DFT results

r²SCAN+U predicts that Cs2RbMnO4 (space group Imm2, orthorhombic) has a C11 of 43.2 GPa, a C12 of 18.7 GPa, a C13 of 11.4 GPa, a C22 of 47.8 GPa, a C23 of 19.2 GPa and a C33 of 38.7 GPa.
DFT-r2SCAN predicts that Zr2NiIr (space group Pmn2_1, orthorhombic) has a formation energy of -0.73 eV atom⁻¹.
DFT-r2SCAN predicts that Sc5As4Te (space group Immm) has an energy width ΔE of the hyperbolic window of 0.00 eV and an interband ε2 averaged over 800–2500 nm of 6.6.
r²SCAN+rVV10 gives La2PtP (space group R-3m) a L* of 69, a color coordinate a* of 1, a CIE b* of -12 and a chroma (C*ab) of 12.